DFT (r2SCAN) run on NiRh4Cu (P4/mmm) finished: cell volume V = 78.00 Å³, number of atoms in the cell = 6
DFT (r2SCAN) run on Sr2CuRuO6 (P4/mbm) finished: cell volume V (20 atoms) = 236.0 Å³
DFT-PBEsol run on CoPTe (P2₁3) finished: cell volume V = 191.7 Å³, number of formula units Z = 4
DFT (r2SCAN) run on SrIr5 (P6/mmm) finished: cell volume V = 106.8 Å³, number of formula units Z = 1, volume per atom = 17.80 Å³
r2SCAN+rVV10 run on FeSc2TaS6 (P-31m) finished: cell volume V = 193.4 Å³, number of formula units Z = 1
r2SCAN+rVV10 run on monoclinic MnCuO₂ finished: cell volume V = 90.32 Å³, number of formula units Z = 2
DFT (r2SCAN) run on ZnPo (Fm3̄m) finished: cell volume V = 206.5 Å³, number of formula units Z = 4
BEEF-vdW run on SnZrS₂Se₂ (Pm) finished: cell volume V = 167.3 Å³, number of atoms in the cell = 6, volume per atom = 27.88 Å³
DFT (r2SCAN) run on LaThPbSb (R3m) finished: cell volume V (hexagonal axes) = 415.1 Å³, number of atoms in the cell = 12
DFT (r2SCAN) run on URbN₂ (Imma) finished: cell volume V = 320.2 Å³, number of formula units Z = 4
DFT-PBE run on fcc Nb finished: cell volume V = 74.96 Å³, number of atoms in the cell = 4
hybrid DFT (HSE06) run on Al₂Ti (P2₁/m) finished: cell volume V (6 atoms) = 95.81 Å³
DFT (r2SCAN) run on Ge₂ZrTiO₈ (Cmm2) finished: cell volume V = 251.0 Å³, number of atoms in the cell = 24, volume per atom = 10.46 Å³
DFT (r2SCAN) run on Zr3Si3TeSe2 (Cmm2) finished: cell volume V = 745.2 Å³, number of formula units Z = 4
SevenNet-0 (machine-learned potential) run on ZnSc₃O (Pm3̄m) finished: cell volume V = 84.88 Å³, number of formula units Z = 1, volume per atom = 16.98 Å³
DFT (r2SCAN) run on HfTi2N3 (Cmmm) finished: cell volume V (24 atoms) = 247.7 Å³, volume per atom = 10.32 Å³
DFT-PBEsol run on ZrHfCs₄I₇Br₅ (P1) finished: cell volume V = 716.6 Å³, number of atoms in the cell = 18
hybrid DFT (HSE06) run on HfVAl2 (I4/mmm) finished: cell volume V = 131.4 Å³, number of formula units Z = 2
DFT (r2SCAN) run on TaTeS (P2₁/m) finished: cell volume V (Z = 2) = 148.9 Å³, volume per atom = 24.82 Å³
vdW-DF-cx run on HfZr3Au2 (P4mm) finished: cell volume V = 122.4 Å³, number of atoms in the cell = 6, volume per atom = 20.40 Å³
DFT (r2SCAN) run on SnRhY₂ (P2₁/m) finished: cell volume V = 199.2 Å³, number of formula units Z = 2, volume per atom = 24.90 Å³
DFT (r2SCAN) run on Fr₂AsOCl₅ (I4mm) finished: cell volume V (18 atoms) = 558.1 Å³
DFT (r2SCAN) run on Ni2BeH (I-4m2) finished: cell volume V (8 atoms) = 61.92 Å³
MACE-MPA-0+D3(BJ) (machine-learned potential) run on α-ScHO₂ finished: cell volume V (Z = 4) = 156.1 Å³
DFT-PBEsol run on TaVO₄ (P4̄m2) finished: cell volume V (6 atoms) = 58.84 Å³
r2SCAN+rVV10 run on Be₂BaN₂ (I4/mcm) finished: cell volume V (20 atoms) = 266.6 Å³
PET-MAD-S 1.6 (machine-learned potential) run on ScY₃C₂Se₂ (P3m1) finished: cell volume V (8 atoms) = 154.5 Å³
r2SCAN+rVV10 run on Na3PrY2Te6 (C2/m) finished: cell volume V = 764.6 Å³, number of formula units Z = 2
DFT (r2SCAN) run on TlPuO₅C (P6₃/mmc) finished: cell volume V (16 atoms) = 240.0 Å³
DFT (r2SCAN) run on In₂CuNaSe₄ (I4̄2m) finished: cell volume V = 435.9 Å³, number of formula units Z = 2
PET-OMat-S (machine-learned potential) run on Pt₂CoMo (P4/mmm) finished: cell volume V = 57.36 Å³, number of atoms in the cell = 4, volume per atom = 14.34 Å³
r2SCAN+rVV10 run on In₂MgSe₄ (P4̄2m) finished: cell volume V (Z = 1) = 196.6 Å³